Calculated properties

Cs4AuSe (I41/amd) by DFT (r2SCAN) => density of states at the Fermi level with spin-orbit coupling 0.47 per eV per atom
In2SnTe4 (P-42m, No. 111) by r2SCAN+rVV10 => density of states at the Fermi level with spin-orbit coupling 0.04 per eV per atom
Cs2Sc2Sb2S (I4/mmm) by r2SCAN+rVV10 => density of states at the Fermi level with spin-orbit coupling 0.25 per eV per atom
V3PtC (Pm-3m, No. 221) by DFT (r2SCAN) => density of states at the Fermi level with spin-orbit coupling 0.60 per eV per atom, SOC-corrected cohesive energy 5.88 eV per atom
ZrSnS2 (P6_3/mmc, No. 194) by DFT (r2SCAN) => density of states at the Fermi level with spin-orbit coupling 0.34 per eV per atom
BaCaPtAl (R3m, No. 160) by r2SCAN+rVV10 => density of states at the Fermi level with spin-orbit coupling 0.75 per eV per atom
Au6ZnIn (Fmmm) by DFT (r2SCAN) => density of states at the Fermi level with spin-orbit coupling 0.34 per eV per atom
Ta2Nb5Ir (I4/mmm) by DFT (r2SCAN) => density of states at the Fermi level with spin-orbit coupling 0.65 per eV per atom, SOC-corrected cohesive energy 6.90 eV per atom
U2Ni3PtSi4 (P-4m2, No. 115) by DFT (r2SCAN) => density of states at the Fermi level with spin-orbit coupling 0.67 per eV per atom
MgIr2In2 (Immm, No. 71) by DFT (r2SCAN) => density of states at the Fermi level with spin-orbit coupling 0.35 per eV per atom
ZrTiSn (P4/nmm) by DFT (r2SCAN) => density of states at the Fermi level with spin-orbit coupling 0.54 per eV per atom
YRh2IrGa4 (R-3m) by DFT (r2SCAN) => density of states at the Fermi level with spin-orbit coupling 0.29 per eV per atom